| crystal | symmetry | system | functional | band gap of the bands used, in HSE06 with spin-orbit coupling [eV] |
|---|---|---|---|---|
| Ba3Th3Au6Sb8 | #146 | temperature: 300, bands: hse06, carriers: holes, doping: 19 | r²SCAN's bands fitted to HSE06's (with spin-orbit coupling) | 0.87 |
| NaCu3TiSe4 | #215 | temperature: 300, bands: hse06, carriers: electrons, doping: 19 | r²SCAN's bands fitted to HSE06's (with spin-orbit coupling) | 2.37 |
| zircon-type ScVO4 | I41/amd | - | r²SCAN's bands fitted to HSE06's (with spin-orbit coupling) | 4.16 |
| chalcopyrite BeSiN2 | I-42d | temperature: 300, bands: hse06, carriers: holes, doping: 19 | r²SCAN's bands fitted to HSE06's (with spin-orbit coupling) | 4.86 |
| Au3NbTe4 | P-43m | temperature: 900, bands: hse06, carriers: electrons, doping: 19 | r²SCAN's bands fitted to HSE06's (with spin-orbit coupling) | 1.46 |